Calculated properties

Within r2SCAN, Ag5(PO4)Se (space group P4/nmm) is found to have an electronic permittivity of 6.21, an ionic permittivity of 7.34, a refractive index of 2.49, a birefringence of 0.224, a reflectance below the gap of 0.183 and an electronic polarisability of 26.1 Å³ per formula unit. Within r2SCAN+D4, Zn$_{2}$Cd$_{3}$MgS$_{6}$ (10-10) (space group P31m, No. 157) (6.0 Å slab) is found to have a surface electron affinity of 3.6 eV. GdPtSn (space group P-62m) was studied in r2SCAN, where its log moment slope with log volume equals 0.04 and its hydrostatic bulk modulus equals 115 GPa. Within r2SCAN + spin-orbit coupling, electrons in YIrSi3 (space group I4mm) (remark: The undoped crystal's own electrons and holes change the coefficient by 10 μV/K or more up to 10²¹ per cm³ at 300 K, up to 10²¹ at 600 K and up to 10²¹ at 900 K, and the second set's often at heavier doping and lower temperature too. Those values, of which some even have their sign reversed, hang on the overlap, and on giving electrons and holes the same relaxation time. HSE06 gives these bands no gap) is found to have a Seebeck coefficient at 300 K (doping 1e+18 per cm³) of 2 μV/K, a Seebeck coefficient at 300 K (doping 1e+19 per cm³) of 2 μV/K, a Seebeck coefficient at 300 K (doping 1e+20 per cm³) of 2 μV/K and a Seebeck coefficient at 300 K (doping 1e+21 per cm³) of 1 μV/K. Within r2SCAN+rVV10, BaSbBr (space group P2$_{1}$/m, No. 11) is found to have an absorption of a small sphere in water (400 to 700 nm) of 22 μm²/μm³ and an absorption of a small sphere in water (700 to 1350 nm) of 4.1 μm²/μm³. Within r2SCAN, a neutral I-site vacancy (VI) (next to 1 Ga, 3 In and 2 Na) in GaIn$_{2}$NaI$_{4}$ (space group P2/m, No. 10) (cell size N$_{atoms}$ = 32) is found to have a net spin moment of the cell of 1 μB and a largest spin moment on one atom of 0.167 μB. IrGdSi$_{3}$ (space group I4mm, No. 107) was studied in r2SCAN, where its states at the Fermi level per eV per atom of its element (Gd 5d) equals 0.23, its states at the Fermi level per eV per atom of its element (Gd 4f) equals 0.074, its states at the Fermi level per eV per atom of its element (Ir 5d) equals 0.23 and its states at the Fermi level per eV per atom of its element (Si 3p) equals 0.19. Within r2SCAN with HSE06 band edges, a Cu interstitial (Cu$_{\mathrm{i}}$) in β-BeO (under the most favorable growth conditions for the defect) (remark: further charges may be stable) is found to have a formation energy with Fermi level in mid gap of 6.34 eV.